Calculated properties

Within r²SCAN, Hf2ZrPd2Cu2As4 (Pm) is found to have a Hf 5d orbital occupancy per atom of 3.1, an occupied Hf 5d band centre relative to E_F of -3.29 eV, a Zr 4d orbital occupancy per atom of 3.2, an occupied Zr 4d band centre relative to E_F of -2.95 eV, a Pd 4d orbital occupancy per atom of 9.2 and an occupied Pd 4d band centre relative to E_F of -3.79 eV.
RbCoH3 (P63/mmc) was studied in r²SCAN, where its Rb 4p orbital occupancy per atom equals 6.0, its occupied Rb 4p band centre relative to E_F equals -12.33 eV, its Co 3d orbital occupancy per atom equals 7.9, its occupied Co 3d band centre relative to E_F equals -2.03 eV, its H 1s orbital occupancy per atom equals 1.3 and its occupied H 1s band centre relative to E_F equals -4.97 eV.
Within r2SCAN+rVV10, triclinic C13H8AgF3N4O3S2 (P-1, triclinic) is found to have an Ag 4d orbital occupancy per atom of 9.8, a centroid of the occupied Ag 4d PDOS (E_VBM = 0) of -1.99 eV, a C 2p orbital occupancy per atom of 2.5, a centroid of the occupied C 2p PDOS (E_VBM = 0) of -5.56 eV, an O 2p orbital occupancy per atom of 4.9 and a centroid of the occupied O 2p PDOS (E_VBM = 0) of -3.47 eV.
orthorhombic NaTlSiO4 (Pnma, orthorhombic) was studied in r²SCAN, where its Tl 6s orbital occupancy per atom equals 0.7, its centroid of the occupied Tl 6s PDOS (E_VBM = 0) equals -5.54 eV, its Tl 6p orbital occupancy per atom equals 0.7, its centroid of the occupied Tl 6p PDOS (E_VBM = 0) equals -3.21 eV, its Si 3p orbital occupancy per atom equals 0.9 and its centroid of the occupied Si 3p PDOS (E_VBM = 0) equals -3.53 eV.
orthorhombic LiCuPtO4 (Imma, orthorhombic) was studied in r2SCAN+U, where its Cu 3d orbital occupancy per atom equals 9.2, its occupied Cu 3d band centre relative to E_F equals -3.84 eV, its Pt 5d orbital occupancy per atom equals 7.4, its occupied Pt 5d band centre relative to E_F equals -4.27 eV, its O 2p orbital occupancy per atom equals 4.9 and its occupied O 2p band centre relative to E_F equals -3.68 eV.
triclinic RbAu(SO4)2 (P-1, triclinic) was studied in r²SCAN, where its Rb 4p orbital occupancy per atom equals 6.0, its centroid of the occupied Rb 4p PDOS (E_VBM = 0) equals -8.04 eV, its Au 5d orbital occupancy per atom equals 8.9, its centroid of the occupied Au 5d PDOS (E_VBM = 0) equals -3.48 eV, its S 3p orbital occupancy per atom equals 1.3 and its centroid of the occupied S 3p PDOS (E_VBM = 0) equals -6.17 eV.
Within r2SCAN+rVV10, triclinic C7H7Cl2NO2S (P-1, triclinic) is found to have a C 2p orbital occupancy per atom of 2.8, a centroid of the occupied C 2p PDOS (E_VBM = 0) of -5.13 eV, a H 1s orbital occupancy per atom of 0.6, a centroid of the occupied H 1s PDOS (E_VBM = 0) of -6.21 eV, an O 2p orbital occupancy per atom of 4.8 and a centroid of the occupied O 2p PDOS (E_VBM = 0) of -3.89 eV.
Within r²SCAN, orthorhombic RbSbB2O6 (Pmn2_1, orthorhombic) is found to have a Rb 4p orbital occupancy per atom of 6.0, a centroid of the occupied Rb 4p PDOS (E_VBM = 0) of -8.53 eV, a Sb 5s orbital occupancy per atom of 0.6, a centroid of the occupied Sb 5s PDOS (E_VBM = 0) of -9.12 eV, a Sb 5p orbital occupancy per atom of 1.1 and a centroid of the occupied Sb 5p PDOS (E_VBM = 0) of -5.66 eV.
Within r²SCAN, orthorhombic NbMoNi6 (Pmm2, orthorhombic) is found to have a Nb 4d orbital occupancy per atom of 4.4, an occupied Nb 4d band centre relative to E_F of -3.34 eV, a Mo 4d orbital occupancy per atom of 5.4, an occupied Mo 4d band centre relative to E_F of -3.31 eV, a Ni 3d orbital occupancy per atom of 8.8 and an occupied Ni 3d band centre relative to E_F of -2.28 eV.
tetragonal HfRuPdGa (I-4m2, tetragonal) was studied in r²SCAN, where its Hf 5d orbital occupancy per atom equals 2.9, its occupied Hf 5d band centre relative to E_F equals -3.12 eV, its Ru 4d orbital occupancy per atom equals 7.5, its occupied Ru 4d band centre relative to E_F equals -2.26 eV, its Pd 4d orbital occupancy per atom equals 9.1 and its occupied Pd 4d band centre relative to E_F equals -4.20 eV.
Within r²SCAN, cubic MgPdAuIn (F-43m, cubic) is found to have a Pd 4d orbital occupancy per atom of 9.5, an occupied Pd 4d band centre relative to E_F of -3.03 eV, an Au 5d orbital occupancy per atom of 9.7, an occupied Au 5d band centre relative to E_F of -5.28 eV, an In 5s orbital occupancy per atom of 1.3 and an occupied In 5s band centre relative to E_F of -6.44 eV.
Within r2SCAN+rVV10, monoclinic C8H10Ag2N6O4S (C2/c, monoclinic) is found to have an Ag 4d orbital occupancy per atom of 9.9, a centroid of the occupied Ag 4d PDOS (E_VBM = 0) of -1.86 eV, a C 2p orbital occupancy per atom of 2.4, a centroid of the occupied C 2p PDOS (E_VBM = 0) of -5.85 eV, an O 2p orbital occupancy per atom of 4.9 and a centroid of the occupied O 2p PDOS (E_VBM = 0) of -3.37 eV.
Within r²SCAN, tetragonal Sc2Mg2Ni (I4/mmm, tetragonal) is found to have a Sc 3d orbital occupancy per atom of 2.0, an occupied Sc 3d band centre relative to E_F of -1.75 eV, a Ni 3d orbital occupancy per atom of 8.9 and an occupied Ni 3d band centre relative to E_F of -2.17 eV.
Within r²SCAN, Cs3NpO4(OH)2·3H2O (C2/c) is found to have a Cs 5p orbital occupancy per atom of 5.9, a centroid of the occupied Cs 5p PDOS (E_VBM = 0) of -6.54 eV, a Np 6d orbital occupancy per atom of 1.8, a centroid of the occupied Np 6d PDOS (E_VBM = 0) of -2.90 eV, a Np 5f orbital occupancy per atom of 3.6 and a centroid of the occupied Np 5f PDOS (E_VBM = 0) of -1.50 eV.
Within r²SCAN, Ba2Mg4In3Ga (P-4m2) is found to have a Ga 4s orbital occupancy per atom of 1.6, an occupied Ga 4s band centre relative to E_F of -5.59 eV, a Ga 4p orbital occupancy per atom of 2.8 and an occupied Ga 4p band centre relative to E_F of -1.64 eV.
Within r²SCAN, tetragonal ordered YTaGe0.5Si0.5 (P4mm, tetragonal) is found to have an Y 4d orbital occupancy per atom of 2.1, an occupied Y 4d band centre relative to E_F of -1.93 eV, a Ta 5d orbital occupancy per atom of 4.0, an occupied Ta 5d band centre relative to E_F of -2.01 eV, a Ge 4s orbital occupancy per atom of 1.3 and an occupied Ge 4s band centre relative to E_F of -8.95 eV.
monoclinic C8H2Cl5N (P2_1/m, monoclinic) was studied in r2SCAN+rVV10, where its C 2p orbital occupancy per atom equals 2.5, its centroid of the occupied C 2p PDOS (E_VBM = 0) equals -5.35 eV, its H 1s orbital occupancy per atom equals 0.7, its centroid of the occupied H 1s PDOS (E_VBM = 0) equals -6.11 eV, its N 2p orbital occupancy per atom equals 3.6 and its centroid of the occupied N 2p PDOS (E_VBM = 0) equals -3.56 eV.
Within r²SCAN, Yb4(AsO2)2(AsO3)(AsO4) (P1) is found to have an Yb 5d orbital occupancy per atom of 1.1, an occupied Yb 5d band centre relative to E_F of -5.41 eV, an Yb 4f orbital occupancy per atom of 13.4, an occupied Yb 4f band centre relative to E_F of -1.17 eV, an As 4s orbital occupancy per atom of 1.1 and an occupied As 4s band centre relative to E_F of -9.56 eV.
Within r2SCAN+rVV10, CuC3H6S3I (P-1) is found to have an I 5p orbital occupancy per atom of 5.5 and a centroid of the occupied I 5p PDOS (E_VBM = 0) of -2.84 eV.
Within r²SCAN, NiCu4Zn3 (C2/m) is found to have a Ni 3d orbital occupancy per atom of 9.0, an occupied Ni 3d band centre relative to E_F of -1.51 eV, a Cu 3d orbital occupancy per atom of 9.8, an occupied Cu 3d band centre relative to E_F of -3.22 eV, a Zn 3d orbital occupancy per atom of 10 and an occupied Zn 3d band centre relative to E_F of -7.83 eV.
tetragonal Hf8Si (I4/mmm, tetragonal) was studied in r²SCAN, where its Hf 5d orbital occupancy per atom equals 3.1, its occupied Hf 5d band centre relative to E_F equals -1.70 eV, its Si 3p orbital occupancy per atom equals 3.1 and its occupied Si 3p band centre relative to E_F equals -3.22 eV.
Within r2SCAN+rVV10, monoclinic La6Au2ON (P2_1/c, monoclinic) is found to have a La 5d orbital occupancy per atom of 2.0, an occupied La 5d band centre relative to E_F of -1.96 eV, a La 4f orbital occupancy per atom of 0.2, an occupied La 4f band centre relative to E_F of -2.39 eV, an Au 5d orbital occupancy per atom of 9.4 and an occupied Au 5d band centre relative to E_F of -4.99 eV.
Within r²SCAN, rhombohedral LaAg2Zn9 (R-3m, rhombohedral) is found to have a Zn 3d orbital occupancy per atom of 10 and an occupied Zn 3d band centre relative to E_F of -7.92 eV.
tetragonal Ag2MgInSe4 (I-4, tetragonal) was studied in r2SCAN+rVV10, where its Ag 4d orbital occupancy per atom equals 9.7, its occupied Ag 4d band centre relative to E_F equals -3.30 eV, its In 5s orbital occupancy per atom equals 1.0, its occupied In 5s band centre relative to E_F equals -6.13 eV, its In 5p orbital occupancy per atom equals 1.6 and its Se 4p orbital occupancy per atom equals 4.8.
triclinic LiEu4Ti3O12 (P-1, triclinic) was studied in r²SCAN, where its Eu 5d orbital occupancy per atom equals 1.1, its occupied Eu 5d band centre relative to E_F equals -3.90 eV, its Eu 4f orbital occupancy per atom equals 6.3, its occupied Eu 4f band centre relative to E_F equals -1.04 eV, its Ti 3d orbital occupancy per atom equals 2.0 and its occupied Ti 3d band centre relative to E_F equals -4.46 eV.
triclinic C15H18FeLiN (P-1, triclinic) was studied in r2SCAN+rVV10, where its Fe 3d orbital occupancy per atom equals 6.7, its centroid of the occupied Fe 3d PDOS (E_VBM = 0) equals -0.73 eV, its C 2p orbital occupancy per atom equals 2.9, its centroid of the occupied C 2p PDOS (E_VBM = 0) equals -5.52 eV, its N 2p orbital occupancy per atom equals 3.3 and its centroid of the occupied N 2p PDOS (E_VBM = 0) equals -4.95 eV.
monoclinic LaC2BrO6 (C2/c, monoclinic) was studied in r²SCAN, where its Br 4p orbital occupancy per atom equals 4.7, its centroid of the occupied Br 4p PDOS (E_VBM = 0) equals -1.02 eV, its O 2p orbital occupancy per atom equals 4.6 and its centroid of the occupied O 2p PDOS (E_VBM = 0) equals -3.02 eV.
orthorhombic Ca2CuSb2 (Cmc2_1, orthorhombic) was studied in r2SCAN+rVV10, where its Cu 3d orbital occupancy per atom equals 9.8, its occupied Cu 3d band centre relative to E_F equals -2.60 eV, its Sb 5s orbital occupancy per atom equals 1.8, its occupied Sb 5s band centre relative to E_F equals -8.85 eV, its Sb 5p orbital occupancy per atom equals 4.6 and its occupied Sb 5p band centre relative to E_F equals -1.83 eV.
monoclinic La4Mg7Ge6 (C2/m, monoclinic) was studied in r²SCAN, where its Ge 4p orbital occupancy per atom equals 3.8 and its occupied Ge 4p band centre relative to E_F equals -2.26 eV.
Within r²SCAN, LaPd2B2C (I4/mmm) is found to have a B 2p orbital occupancy per atom of 2.4, an occupied B 2p band centre relative to E_F of -4.85 eV, a C 2p orbital occupancy per atom of 3.3 and an occupied C 2p band centre relative to E_F of -4.73 eV.
La3IrAu2 (C2/m) was studied in r²SCAN, where its La 5d orbital occupancy per atom equals 2.1, its occupied La 5d band centre relative to E_F equals -2.59 eV, its La 4f orbital occupancy per atom equals 0.2, its occupied La 4f band centre relative to E_F equals -2.36 eV, its Ir 5d orbital occupancy per atom equals 8.0 and its occupied Ir 5d band centre relative to E_F equals -2.70 eV.
monoclinic BaNd2Mo4O16 (C2/c, monoclinic) was studied in r²SCAN, where its O 2p orbital occupancy per atom equals 4.8 and its centroid of the occupied O 2p PDOS (E_VBM = 0) equals -2.05 eV.